r²SCAN gives tetragonal VGeSb (space group P4/nmm, no. 129) a conventional cell volume (6 atoms) of 103.7 Å³ and a volume per atom of 17.29 Å³. r²SCAN predicts that trigonal LaAcPd2P2 (space group P-3m1, no. 164) has a volume of the conventional unit cell (6 atoms) of 131.8 Å³. r²SCAN+rVV10 gives Cs2NpO2Br4 (space group C2/m) a cell volume V of 569.5 Å³ and a number of atoms in the cell of 18. MACE-MPA-0 (machine-learned potential) gives NiCu6 (space group C2/m) a unit cell volume (14 atoms) of 165.9 Å³ and a volume per atom of 11.85 Å³. PBEsol predicts that CaCNSb (space group R3m) has a unit cell volume (hexagonal axes, 12 atoms) of 270.8 Å³. PET-OMat-S (machine-learned potential) gives monoclinic Cr3MnSe4 (space group P2/m, no. 10) a unit cell volume (Z = 1) of 154.1 Å³ and a volume per atom of 19.27 Å³. SOGGA predicts that MnCdCl2 (space group C2/m) has a unit cell volume of 189.3 Å³, a number of formula units Z of 2 and a volume per atom of 23.67 Å³. SevenNet-0 (machine-learned potential) predicts that monoclinic AgAuBi2O4 (space group C2/m, no. 12) has a unit cell volume (16 atoms) of 299.2 Å³ and a volume per atom of 18.70 Å³. r²SCAN predicts that rhombohedral Ba4YBi2TaO12 (space group R3, no. 146) has a unit cell volume (hexagonal axes, 60 atoms) of 948.6 Å³. PBE gives tetragonal RhIrAl2 (space group P4/mmm, no. 123) a volume of the unit cell (Z = 1) of 54.50 Å³. r²SCAN gives VMnIr6 (space group P4/mmm) a volume of the unit cell of 111.0 Å³ and a number of formula units Z of 1. r²SCAN predicts that cubic ZnV2O4 (space group Fd-3m, no. 227) has a volume of the unit cell of 583.5 Å³ and a number of atoms in the cell of 56. PET-OMat-S (machine-learned potential) predicts that SbNO (space group Cc) has a cell volume (Z = 4) of 251.4 Å³. r²SCAN+rVV10 predicts that rhombohedral Rb2BiSe6 (space group R-3, no. 148) has a volume of the conventional unit cell (hexagonal axes, 27 atoms) of 848.9 Å³ and a volume per atom of 31.44 Å³. SevenNet-l3i5 (machine-learned potential) gives HfNbZrTiO8 (space group I-4) a volume of the unit cell (24 atoms) of 271.3 Å³. PBEsol predicts that trigonal Ir5Ni2Ge4 (space group P3m1, no. 156) has a volume of the conventional unit cell of 157.3 Å³ and a number of atoms in the cell of 11.